Ta4NbMn in P4/mmm
functional: r2SCAN meta-GGA
optical absorption per unit volume of a small spherical particle in water between 400 and 700 nm: 12 μm²/μm³
optical absorption per unit volume of a small spherical particle in water between 700 and 1350 nm: 4.7 μm²/μm³

tetragonal Hf2Al(100) surface in I4/mcm, top layer a half layer of Al, then Hf
functional: r2SCAN meta-GGA
vacuum work function: 4.07 eV

triclinic Ti2CoAl2 in P-1
functional: PBEsol+SOC
density of states N(E) averaged over approximately EF ± 0.4 eV: 0.956 states/eV per atom

tetragonal RbNiPS4 in I4/mcm
functional: r²SCAN+rVV10 shifted to the HSE06 gap
n⊥c (λ = 589 nm): 1.92
c-axis refractive index at 589 nm: 2.33